DFT results

formula	symmetry	theory	result
Y3Ni2In4	P-6	DFT (r2SCAN)	mean Bader charge (Y) 1.57 e; mean Bader charge (Ni) -1.18 e; mean Bader charge (In) -0.58 e
C5H6N6	P2/c	r2SCAN+rVV10	mean Bader charge (C) 0.98 e; mean Bader charge (H) 0.15 e; mean Bader charge (N) -0.97 e
RbInGeTe3	Cmcm	r2SCAN+rVV10	mean Bader charge (Rb) 0.80 e; mean Bader charge (In) 0.77 e; mean Bader charge (Ge) 0.50 e; mean Bader charge (Te) -0.69 e
Y2Ti4O11	C2/c	DFT (r2SCAN)	mean Bader charge (Y) 2.31 e; mean Bader charge (Ti) 2.31 e; mean Bader charge (O) -1.26 e